Cs2CeU2Se6 (No. 12)
functional: r2SCAN+rVV10 shifted to the HSE06 gap
theoretical E_onset − Eg: 0.08 eV
direct absorption onset at α = 10 μm⁻¹: 0.72 eV
absorption coefficient at 589 nm from direct transitions: 4.4 per μm
photovoltaic efficiency limit of a 0.5 μm film from direct optical transitions: 17.4 %

Ti2NiPtSn2 (No. 6)
functional: r2SCAN shifted to the HSE06 gap
theoretical E_onset − Eg: 0.69 eV
direct absorption onset at α = 10 μm⁻¹: 1.60 eV
absorption coefficient at 589 nm from direct transitions: 67 per μm
photovoltaic efficiency limit of a 0.5 μm film from direct optical transitions: 12.3 %

KMoH2Cl8 (No. 2)
functional: r2SCAN+U+rVV10 shifted to the HSE06 gap
theoretical E_onset − Eg: 0.52 eV
direct absorption onset at α = 10 μm⁻¹: 2.32 eV
absorption coefficient at 589 nm from direct transitions: 1.4 per μm
photovoltaic efficiency limit of a 0.5 μm film from direct optical transitions: 19.1 %

RbNaTlSb (R3m)
functional: r2SCAN shifted to the HSE06 gap + SOC
theoretical E_onset − Eg: 0.34 eV
direct absorption onset at α = 10 μm⁻¹: 1.25 eV
absorption coefficient at 589 nm from direct transitions: 33 per μm
photovoltaic efficiency limit of a 0.5 μm film from direct optical transitions: 16.5 %